IrPTe (Pmn2_1); DFT-PBEsol; unit cell volume (Z = 2) 113.7 Å³; volume per atom 18.96 Å³
Ni3CoFe4 (P4/mmm); DFT-r2SCAN; unit cell volume 90.24 Å³; number of formula units Z 1